DFT results

DFT-r2SCAN gives MgAuGa3 [P21/m] an energy above hull of 56 meV/atom, a cohesive energy of 2.94 eV/atom, a states at Fermi level of 0.26 per eV per atom, an unenhanced Sommerfeld coefficient of 3.05 mJ/(mol K²), a density of 7.95 g/cm³ and a formation energy with spin-orbit coupling of -0.223 eV/atom. DFT-r2SCAN gives Y₂MnIr₃Si₄ [P-4m2] an energy above hull of 60 meV/atom, a cohesive energy of 6.16 eV/atom, a states at Fermi level of 0.51 per eV per atom, an unenhanced Sommerfeld coefficient of 12.0 mJ/(mol K²), a density of 9.18 g/cm³ and a formation energy with spin-orbit coupling of -1.003 eV/atom. DFT-r2SCAN predicts that Nb₃VRu₄ [P4/mmm] has an energy above hull of 58 meV/atom, a cohesive energy of 6.40 eV/atom, a states at Fermi level of 0.87 per eV per atom, an unenhanced Sommerfeld coefficient of 16.32 mJ/(mol K²) and a density of 10.01 g/cm³. DFT-r2SCAN gives Y₂Ru [P-62m] an energy above hull of 61 meV/atom, a cohesive energy of 5.11 eV/atom, a states at Fermi level of 0.25 per eV per atom, an unenhanced Sommerfeld coefficient of 1.80 mJ/(mol K²) and a density of 6.47 g/cm³. PBEsol+DMFT gives Zr₆MnPb₂ [P-62m] an electronic heat capacity coefficient γ of 29.232 mJ/(mol K²). DFT-r2SCAN predicts that GeNb₂O₆ [R3m] has an isochoric heat capacity (50 K) of 30.6 J/(mol K), an isochoric heat capacity (100 K) of 77.4 J/(mol K), an isochoric heat capacity (200 K) of 142.2 J/(mol K), an isochoric heat capacity (298 K) of 174.6 J/(mol K), an isochoric heat capacity (600 K) of 207.9 J/(mol K) and an isochoric heat capacity (1000 K) of 217.8 J/(mol K). PBEsol+DMFT gives the (100) BaSrRhO₃ surface [C2/m] (6.5 Å thick layer) an electronic heat capacity coefficient γ of 13.254 mJ/(mol K²). DFT-r2SCAN gives Mg₂Ir₂Sn [C2/c] an energy above hull of 102 meV/atom, a cohesive energy of 4.52 eV/atom, a states at Fermi level of 0.20 per eV per atom, an unenhanced Sommerfeld coefficient of 2.30 mJ/(mol K²), a density of 9.75 g/cm³ and a formation energy with spin-orbit coupling of -0.321 eV/atom. DFT-r2SCAN gives Ti₅AlSb₂ [I4/mcm] a vibrational entropy (50 K) of 16.0 J/(mol K), a vibrational entropy (100 K) of 64.0 J/(mol K), a vibrational entropy (200 K) of 159.2 J/(mol K), a vibrational entropy (298 K) of 228.8 J/(mol K), a vibrational entropy (600 K) of 361.6 J/(mol K) and a vibrational entropy (1000 K) of 461.6 J/(mol K). PET-MAD, harmonic, on a structure that the potential relaxed and DFT didn't predicts that Be2GeON2 [P-4m2] has a ratio of the lowest phonon gap's upper edge to its lower (1 if there is no gap) by a learned potential of 1, a zero-point energy by a learned potential of 105.0 meV per atom and a vibrational entropy at 298 K by a learned potential of 55.2 J/(mol K). DFT-r2SCAN gives BaSr₄Mg [P4/mmm] an energy above hull of 21 meV/atom, a cohesive energy of 1.83 eV/atom, a states at Fermi level of 0.74 per eV per atom, an unenhanced Sommerfeld coefficient of 10.44 mJ/(mol K²) and a density of 2.73 g/cm³. DFT-r2SCAN predicts that Pd₅Cu₄ [I4/mmm] has an energy above hull of 28 meV/atom, a cohesive energy of 4.09 eV/atom, a states at Fermi level of 0.61 per eV per atom, an unenhanced Sommerfeld coefficient of 12.87 mJ/(mol K²) and a density of 10.74 g/cm³. DFT-r2SCAN predicts that La₂Pd₄AgSb₃ [P-4m2] has an energy above hull of 13 meV/atom, a cohesive energy of 4.37 eV/atom, a states at Fermi level of 0.33 per eV per atom, an unenhanced Sommerfeld coefficient of 7.8 mJ/(mol K²), a density of 8.75 g/cm³ and a formation energy with spin-orbit coupling of -0.892 eV/atom. DFT-r2SCAN gives Ho₂ZnS₄ [Pnma] an isochoric heat capacity (50 K) of 48.3 J/(mol K), an isochoric heat capacity (100 K) of 100.8 J/(mol K), an isochoric heat capacity (200 K) of 147.0 J/(mol K), an isochoric heat capacity (298 K) of 161.0 J/(mol K), an isochoric heat capacity (600 K) of 170.8 J/(mol K) and an isochoric heat capacity (1000 K) of 173.6 J/(mol K). r²SCAN+U+rVV10 gives CuMn2O6 [P-31m] an energy above hull of 223 meV/atom, a states at Fermi level of 0.21 per eV per atom, an unenhanced Sommerfeld coefficient of 4.41 mJ/(mol K²) and a density of 4.94 g/cm³. r²SCAN+rVV10 gives Pt₃IrTe₈ [C2/m] an energy above hull of 0.0 meV/atom, a cohesive energy of 4.26 eV/atom, a states at Fermi level of 0.18 per eV per atom, an unenhanced Sommerfeld coefficient of 5.2 mJ/(mol K²), a density of 10.01 g/cm³ and a formation energy with spin-orbit coupling of -0.402 eV/atom. PBEsol+DMFT predicts that Mn₁₃CoIr₂ [P4/mmm] has an electronic heat capacity coefficient γ of 118.54 mJ/(mol K²). DFT-r2SCAN predicts that Ca₂PdAg [Fm-3m] has an energy above hull of 32 meV/atom, a cohesive energy of 3.26 eV/atom, a states at Fermi level of 0.47 per eV per atom, an unenhanced Sommerfeld coefficient of 4.40 mJ/(mol K²) and a density of 5.26 g/cm³. PBEsol+DMFT gives NiSe [P42/mnm] an electronic heat capacity coefficient γ of 5.244 mJ/(mol K²). PET-OMAD-S (machine-learned potential) predicts that Mg3N2 [P63/mmc] has an entropy at 298.15 K of 83.15 J/(mol K). In the lab, Mg3N2 (cubic, Ia-3) shows a standard entropy of 88 J/(mol K). DFT-r2SCAN gives La₂Zn₅In [Cmcm] an energy above hull of 22 meV/atom, a cohesive energy of 2.64 eV/atom, a states at Fermi level of 0.50 per eV per atom, an unenhanced Sommerfeld coefficient of 9.44 mJ/(mol K²) and a density of 6.88 g/cm³. r²SCAN, quasi-harmonic to first order, at constant pressure, with the electrons' part, if any gives ZnScGaS₄ [I-4] a heat capacity at constant pressure at 300 K by r2SCAN of 156.8 J/(mol K). DFT-r2SCAN gives Ca₂AgGa₃ [Fmmm] an energy above hull of 29 meV/atom, a cohesive energy of 3.10 eV/atom, a states at Fermi level of 0.41 per eV per atom, an unenhanced Sommerfeld coefficient of 5.88 mJ/(mol K²) and a density of 5.03 g/cm³. DFT-r2SCAN predicts that Ti [P6/mmm] has an energy above hull of 0.0 meV/atom, a cohesive energy of 4.69 eV/atom, a states at Fermi level of 0.72 per eV per atom, an unenhanced Sommerfeld coefficient of 1.69 mJ/(mol K²) and a density of 4.64 g/cm³. In experiments on Ti (P63/mmc), the cohesive energy is 4.855 eV per atom and the Sommerfeld coefficient is 3.41 mJ/(mol K²). In experiments on Ti (α, hexagonal close-packed, P63/mmc), the density is 4.51 g/cm³ (298 K). DFT-r2SCAN predicts that La₃Ir₂Si₄ [C2/m] has an energy above hull of 51 meV/atom, a cohesive energy of 5.94 eV/atom, a states at Fermi level of 0.63 per eV per atom, an unenhanced Sommerfeld coefficient of 13.32 mJ/(mol K²), a density of 7.67 g/cm³ and a formation energy with spin-orbit coupling of -0.974 eV/atom. DFT-r2SCAN gives TaV₂Au₂ [I4/mmm] an energy above hull of 24 meV/atom, a cohesive energy of 4.96 eV/atom, a states at Fermi level of 0.57 per eV per atom, an unenhanced Sommerfeld coefficient of 6.70 mJ/(mol K²), a density of 13.84 g/cm³ and a formation energy with spin-orbit coupling of -0.151 eV/atom. r²SCAN+rVV10 gives TlPbGeTe₃ [P2₁/m] an energy above hull of 79 meV/atom, a cohesive energy of 3.06 eV/atom, a states at Fermi level of 0.15 per eV per atom, an unenhanced Sommerfeld coefficient of 2.16 mJ/(mol K²), a density of 7.15 g/cm³ and a formation energy with spin-orbit coupling of -0.171 eV/atom. DFT-r2SCAN gives CaEuCu₂As₂ [P-3m1] an energy above hull of 2 meV/atom, a cohesive energy of 3.93 eV/atom, a states at Fermi level of 0.17 per eV per atom, an unenhanced Sommerfeld coefficient of 2.46 mJ/(mol K²) and a density of 6.35 g/cm³. DFT-r2SCAN gives theta-Cr₇Al₄₅ an energy above hull of 20 meV/atom, a cohesive energy of 3.67 eV/atom, a states at Fermi level of 0.27 per eV per atom, an unenhanced Sommerfeld coefficient of 33.3 mJ/(mol K²) and a density of 3.30 g/cm³. DFT-r2SCAN gives Cu2C3S3 [P-1] a vibrational entropy (50 K) of 21.6 J/(mol K), a vibrational entropy (100 K) of 57.6 J/(mol K), a vibrational entropy (200 K) of 121.6 J/(mol K), a vibrational entropy (298 K) of 172.0 J/(mol K), a vibrational entropy (600 K) of 281.6 J/(mol K) and a vibrational entropy (1000 K) of 374.4 J/(mol K). DFT-r2SCAN predicts that BaIr₂O₆ [R3] has an isochoric heat capacity (50 K) of 34.2 J/(mol K), an isochoric heat capacity (100 K) of 73.8 J/(mol K), an isochoric heat capacity (200 K) of 135.9 J/(mol K), an isochoric heat capacity (298 K) of 171.9 J/(mol K), an isochoric heat capacity (600 K) of 207.9 J/(mol K) and an isochoric heat capacity (1000 K) of 218.7 J/(mol K). a learned potential, harmonic, on a structure that the potential relaxed and DFT didn't gives MgVO₃ [Cmcm] a ratio of the lowest phonon gap's upper edge to its lower (1 if there is no gap) by a learned potential of 1.31, a zero-point energy by a learned potential of 77.8 meV per atom and a vibrational entropy at 298 K by a learned potential of 82.5 J/(mol K).